Ni$_{6}$GaSb (#123)
functional: DFT (r2SCAN)
occupation n_3d per Ni atom: 8.9
DOS-weighted average of E − E$_{F}$ over occupied Ni 3d states: -1.93 eV
occupation n_4s per Ga atom: 1.3
DOS-weighted average of E − E$_{F}$ over occupied Ga 4s states: -7.47 eV
occupation n_4p per Ga atom: 2.5
DOS-weighted average of E − E$_{F}$ over occupied Ga 4p states: -4.31 eV

RbKSe5 (Cm)
functional: hybrid DFT (HSE06)
calculated direct gap E$_{g}$^dir: 1.83 eV
calculated SOC-corrected band gap: 1.46 eV

ScRhGe (Pnma)
functional: DFT (r2SCAN)
shortest Rh–Ge bond length: 2.48 Å
shortest Sc–Ge bond length: 2.85 Å

CaCu$_{2}$S$_{2}$ (#164)
functional: DFT (r2SCAN)
calculated direct gap E$_{g}$^dir: 1.62 eV

CsTl(SO4)2 (P-3)
functional: DFT (r2SCAN)
energy above the convex hull: 0.0 meV per atom
cohesive energy: 4.13 eV per atom
crystallographic density D$_{x}$: 4.46 g cm⁻³
formation energy per atom including spin-orbit coupling: -1.507 eV per atom

Hf$_{2}$TiSe$_{3}$Te$_{3}$ (#156)
functional: rVV10
lowest ω$_{opt}$(Γ) (< 0 if imaginary): 18.14 cm⁻¹

La$_{5}$Fe$_{2}$Ag (#140)
functional: DFT (r2SCAN)
density of electronic states at ε$_{F}$: 1.01 per eV per atom

MnNi$_{9}$Zn$_{2}$ (#123)
functional: DFT (r2SCAN)
occupation n_3d per Mn atom: 5.7
DOS-weighted average of E − E$_{F}$ over occupied Mn 3d states: -2.59 eV
occupation n_3d per Ni atom: 8.9
DOS-weighted average of E − E$_{F}$ over occupied Ni 3d states: -1.95 eV
occupation n_3d per Zn atom: 10
DOS-weighted average of E − E$_{F}$ over occupied Zn 3d states: -7.28 eV

Fe$_{2}$Pd$_{9}$Bi (#123)
functional: SevenNet-l3i5 (machine-learned potential)
volume per atom: 15.8 Å³/atom

La$_{6}$Si$_{2}$BiTe$_{3}$ (#12)
functional: r2SCAN+rVV10
real part of the dielectric function at 633 nm: 7.6
imaginary part of the dielectric function at 633 nm: 7.3

BaAuAs (P63/mmc)
functional: r2SCAN+rVV10
density of states at the Fermi energy including spin-orbit interaction: 0.04 per eV per atom

CaSb$_{3}$O$_{4}$Br$_{3}$ (#107)
functional: r2SCAN+rVV10
electron effective mass in the ab plane: 0.25 m₀
electron effective mass along c: 3.0 m₀

Zr$_{5}$Sb$_{3}$S(21$\bar{3}$2) surface (#193)
functional: DFT (r2SCAN)
surface energy σ: 1.17 J/m²

Rb$_{2}$Ag$_{2}$HfTe$_{4}$ (#21)
functional: r2SCAN+rVV10
C$_{44}$: 9.3 GPa
C$_{55}$: 12.1 GPa
C$_{66}$: 10.1 GPa

TiP$_{2}$S$_{6}$ (#43)
functional: r2SCAN shifted to the HSE06 gap
n$_{∞}$: 2.40
high-frequency dielectric constant: 5.77
real refractive index (589 nm): 2.74
optical birefringence (λ → ∞): 0.288
589 nm birefringence: 0.509
direct absorption onset at α = 1 μm⁻¹: 2.41 eV

Cs2PtGe3 (P63/mcm), no spin
functional: r2SCAN+rVV10
formation energy from the elements: -0.30 eV per atom

θ-Al$_{2}$O$_{3}$, positive charge carriers (holes)
functional: HSE06 + spin-orbit coupling
thermopower at 300 K for a doping level of 1e+18 cm⁻³: 666 μV/K
thermopower at 300 K for a doping level of 1e+19 cm⁻³: 467 μV/K
thermopower at 300 K for a doping level of 1e+20 cm⁻³: 270 μV/K
thermopower at 300 K for a doping level of 1e+21 cm⁻³: 96 μV/K

LiBaSrO$_{6}$At (#216)
functional: hybrid DFT (HSE06)
remark: doubtful
harmonic mean of the directional hole effective masses: 1.344 m₀

ordered AuIn$_{0.5}$Ga$_{0.5}$ (#12)
functional: DFT (r2SCAN)
ε$_{2}$ at 3 eV excluding the intraband (Drude) term: 4.5
ε$_{2}$ at 5 eV excluding the intraband (Drude) term: 3.3

SrLaCu3 (Cmcm)
functional: DFT (r2SCAN)
strontium electric field gradient (V$_{zz}$): 0.32 ×10²¹ V/m²
η of the EFG at Sr: 1
Sr quadrupolar coupling constant C$_{Q}$ (absolute value): 2.37 MHz
highest Sr NQR frequency: 0.361 MHz
lanthanum electric field gradient (V$_{zz}$): -2.41 ×10²¹ V/m²
η of the EFG at La: 0.12

rutile-type TaO$_{2}$
functional: r2SCAN, from the optical spectrum
intraband plasma energy ħω_p: 4.96 eV

ScMoN$_{2}$ (#166)
functional: DFT (r2SCAN)
formation energy from the elements: -1.30 eV per atom

Ca$_{2}$LaGa$_{4}$ (#71)
functional: DFT (r2SCAN)
plasma frequency ω$_{p}$: 2.84 eV
root-mean-square Fermi velocity: 3.95 ×10⁵ m/s
ρ$_{0}$ × λ: 25.3 ×10⁻¹⁶ Ω m²
minimum unscreened plasma frequency: 1.61 eV
max. plasma freq.: 3.51 eV
product of resistivity and electron mean free path along the most favourable axis: 17.2 ×10⁻¹⁶ Ω m²

Sr$_{7}$Hf(BO$_{3}$)$_{6}$ (#148), point defect $\mathrm{V_{O}}$, site (0.01, 0.74, 0.8), multiplicity 18, Wyckoff letter f
functional: r2SCAN with HSE06 band edges
number of singly occupied orbitals in the +2 charge state: 0.00
number of singly occupied orbitals in the +1 charge state: 1
number of singly occupied orbitals in the 0 charge state: 0.00
number of singly occupied orbitals in the -1 charge state: 1